Computed values

## amorphous Hf65Zr35 oxynitride with 39% N
r²SCAN+rVV10 results
remark: a learned potential made the glass
vibrational entropy at room temperature: 2.42 k_B per atom
ZPVE: 67.8 meV/atom

## HfVRh4Zn2 in P4/mmm
r2SCAN results
energy above the convex hull: 16 meV/atom
cohesive energy E$_{c}$: 5.16 eV atom⁻¹
total density of states (TDOS) at E$_{F}$: 0.42 per eV per atom
unenhanced Sommerfeld coefficient γ: 7.92 mJ/(mol K²)
mass density: 11.25 g/cm^3
E$_{form}$ (SOC): -0.690 eV atom⁻¹

## Y$_{4}$Ir$_{3}$Ga$_{16}$ in #123
r2SCAN results
energy above the convex hull: 0.0 meV/atom
cohesive energy E$_{c}$: 4.29 eV atom⁻¹
total density of states (TDOS) at E$_{F}$: 0.14 per eV per atom
unenhanced Sommerfeld coefficient γ: 7.8 mJ/(mol K²)
mass density: 8.20 g/cm^3
E$_{form}$ (SOC): -0.666 eV atom⁻¹

## (11-20) LaCo$_{2}$ surface in #191, 3.9 Å thick film
PBEsol+DMFT results
electronic specific heat coefficient: 44.16 mJ/(mol K²)

## Cs$_{2}$Ti(IO$_{3}$)$_{6}$ in #148
r2SCAN results
S$_{vib}$(50 K): 100 J/(mol K)
S$_{vib}$(100 K): 256 J/(mol K)
S$_{vib}$(200 K): 513 J/(mol K)
S$_{vib}$(298 K): 710 J/(mol K)
S$_{vib}$(600 K): 1118 J/(mol K)
S$_{vib}$(1000 K): 1444 J/(mol K)

## La$_{6}$PdZn$_{5}$ in #65
r2SCAN results
energy above the convex hull: 18 meV/atom
cohesive energy E$_{c}$: 3.32 eV atom⁻¹
total density of states (TDOS) at E$_{F}$: 0.91 per eV per atom
unenhanced Sommerfeld coefficient γ: 25.7 mJ/(mol K²)
mass density: 6.70 g/cm^3

## Ba2CaAu4Ge3 in P-4m2
r2SCAN results
energy above the convex hull: 115 meV/atom
cohesive energy E$_{c}$: 3.76 eV atom⁻¹
total density of states (TDOS) at E$_{F}$: 0.42 per eV per atom
unenhanced Sommerfeld coefficient γ: 9.8 mJ/(mol K²)
mass density: 9.02 g/cm^3
E$_{form}$ (SOC): -0.618 eV atom⁻¹

## melt-quenched amorphous Ni-Si-Ta (27 at.% Si and 5 at.% Ta, balance Ni)
r2SCAN results
remark: a learned potential made the glass
total density of states (TDOS) at E$_{F}$: 0.56 per eV per atom
bare Sommerfeld coefficient: 1.6 ×10⁻⁴ k_B/K per atom

## BaMgZn$_{3}$ in #131
r2SCAN results
energy above the convex hull: 64 meV/atom
cohesive energy E$_{c}$: 1.78 eV atom⁻¹
total density of states (TDOS) at E$_{F}$: 0.61 per eV per atom
unenhanced Sommerfeld coefficient γ: 7.20 mJ/(mol K²)
mass density: 5.00 g/cm^3

## VAlB in #63
r²SCAN, harmonic results
r2SCAN phonon entropy S$_{ph}$(298 K): 45.3 J/(mol K)
r2SCAN maximum zone-center phonon frequency without the nonanalytic correction: 850 1/cm
most negative vibrational frequency with the r2SCAN meta-GGA (0 if all frequencies are real): 0 1/cm
r2SCAN frequency of the lowest optical mode at Γ (negative values denote imaginary frequencies): 242 1/cm
⟨ω$_{ph}$⟩ (r2SCAN): 401 1/cm
zero-point energy E$_{ZP}$ from r2SCAN phonons: 74.6 meV/atom

## BaSn2 in Fd-3m
r2SCAN results
energy above the convex hull: 132 meV/atom
cohesive energy E$_{c}$: 3.42 eV atom⁻¹
total density of states (TDOS) at E$_{F}$: 0.53 per eV per atom
unenhanced Sommerfeld coefficient γ: 3.75 mJ/(mol K²)
mass density: 6.47 g/cm^3
E$_{form}$ (SOC): -0.564 eV atom⁻¹

## chalcopyrite NaPN$_{2}$
PET-OMAD-S (machine-learned potential) results
lowest Γ-point phonon frequency excluding acoustic modes (imaginary reported as negative): 150.5 1/cm
direction-averaged CLTE at room temperature: 5.422 ×10⁻⁶ K⁻¹
mode-averaged Grüneisen parameter at room temperature: 0.886
isobaric heat capacity at room temperature: 64.56 J/(mol K)
third-law entropy at 298.15 K: 57.40 J/(mol K)

## Mg$_{2}$ZnO$_{3}$ in #71
harmonic phonons in HSE06 (as a correction to r²SCAN's) results
high-to-low edge ratio of the lowest-lying vibrational band gap with the HSE06 hybrid functional (1 for a gapless spectrum): 1
zero-point vibrational energy calculated with HSE06: 66.2 meV/atom
phonon entropy at 298 K calculated with the HSE06 hybrid functional: 100.2 J/(mol K)
heat capacity at 298 K in the harmonic approximation (HSE06): 115.8 J/(mol K)

## ZnFeSnO$_{4}$ in #74
r2SCAN results
energy above the convex hull: 71 meV/atom
cohesive energy E$_{c}$: 4.58 eV atom⁻¹
total density of states (TDOS) at E$_{F}$: 0.18 per eV per atom
unenhanced Sommerfeld coefficient γ: 2.94 mJ/(mol K²)
mass density: 6.15 g/cm^3
E$_{form}$ (SOC): -1.606 eV atom⁻¹

## PtCu$_{5}$Zn$_{6}$ in #71
r2SCAN results
energy above the convex hull: 14 meV/atom
cohesive energy E$_{c}$: 3.03 eV atom⁻¹
total density of states (TDOS) at E$_{F}$: 0.26 per eV per atom
unenhanced Sommerfeld coefficient γ: 7.2 mJ/(mol K²)
mass density: 9.79 g/cm^3
E$_{form}$ (SOC): -0.189 eV atom⁻¹

## Ga$_{2}$AlTe$_{3}$ in #12
first-order quasi-harmonic phonons in HSE06+D3 (with r²SCAN's k-mesh correction) results
remark: relaxed again to an a axis 10% shorter than its try's
α$_{L}$ (directional avg., 300 K, HSE06): 9.0 ×10⁻⁶ K⁻¹
Grüneisen γ (300 K, HSE06): 0.52
C$_{p}$(300 K) from HSE06: 141.0 J/(mol K)
isochoric temperature derivative of pressure at room temperature from the HSE06 hybrid functional: 0.70 MPa/K

## BaPtZn in P-6m2
r2SCAN results
energy above the convex hull: 0.0 meV/atom
cohesive energy E$_{c}$: 3.80 eV atom⁻¹
total density of states (TDOS) at E$_{F}$: 0.30 per eV per atom
unenhanced Sommerfeld coefficient γ: 2.13 mJ/(mol K²)
mass density: 8.45 g/cm^3
E$_{form}$ (SOC): -0.697 eV atom⁻¹

## Hf$_{2}$NiCu$_{3}$In$_{2}$ in #156
r2SCAN results
energy above the convex hull: 17 meV/atom
cohesive energy E$_{c}$: 4.50 eV atom⁻¹
total density of states (TDOS) at E$_{F}$: 0.34 per eV per atom
unenhanced Sommerfeld coefficient γ: 6.40 mJ/(mol K²)
mass density: 10.7 g/cm^3
E$_{form}$ (SOC): -0.269 eV atom⁻¹

## LaMnRuP$_{2}$ in #119
PBEsol+DMFT results
electronic specific heat coefficient: 11.445 mJ/(mol K²)

## VPd$_{12}$Au$_{3}$ in #123
r2SCAN results
energy above the convex hull: 12 meV/atom
cohesive energy E$_{c}$: 4.14 eV atom⁻¹
total density of states (TDOS) at E$_{F}$: 1.16 per eV per atom
unenhanced Sommerfeld coefficient γ: 43.7 mJ/(mol K²)
mass density: 13.04 g/cm^3
E$_{form}$ (SOC): -0.131 eV atom⁻¹

## ZrNi$_{6}$Pt$_{2}$ in #71
PBEsol+DMFT results
electronic specific heat coefficient: 44.622 mJ/(mol K²)

## Pd2AgAu in I4/mmm
r2SCAN results
energy above the convex hull: 11 meV/atom
cohesive energy E$_{c}$: 3.72 eV atom⁻¹
total density of states (TDOS) at E$_{F}$: 0.43 per eV per atom
unenhanced Sommerfeld coefficient γ: 4.08 mJ/(mol K²)
mass density: 13.37 g/cm^3
E$_{form}$ (SOC): -0.097 eV atom⁻¹

## La$_{8}$Rh$_{2}$C in #12
r2SCAN results
energy above the convex hull: 57 meV/atom
cohesive energy E$_{c}$: 4.89 eV atom⁻¹
total density of states (TDOS) at E$_{F}$: 0.90 per eV per atom
unenhanced Sommerfeld coefficient γ: 23.3 mJ/(mol K²)
mass density: 6.47 g/cm^3

## Ca$_{2}$RhPt$_{2}$ in #71
r2SCAN results
energy above the convex hull: 48 meV/atom
cohesive energy E$_{c}$: 5.01 eV atom⁻¹
total density of states (TDOS) at E$_{F}$: 0.33 per eV per atom
unenhanced Sommerfeld coefficient γ: 3.85 mJ/(mol K²)
mass density: 9.21 g/cm^3
E$_{form}$ (SOC): -0.786 eV atom⁻¹